DFT results

crystal	space group	theory	result
In8Ag4Sr	I4/mmm, no. 139	r2SCAN	ε″ (interband, 0.5 eV) 104; ε″ (interband, 0.75 eV) 95; ε″ (interband, 1 eV) 86; ε″ (interband, 1.25 eV) 56; ε″ (interband, 1.5 eV) 37; ε″ (interband, 2 eV) 23
Eu5O4(SeO3)2Cl3	C2/m	r2SCAN	mean atomic volume 16.9 Å³/atom
tetragonal zirconia(001)/silica(110) (I-42d)	-	r2SCAN+rVV10	shortest nearest-neighbor distance across the interface 1.64 Å; potential step due to the interface dipole -1.08 eV
Cd3SeS2	Fdd2	G0W0 with spin-orbit coupling	computed E_g 2.05 eV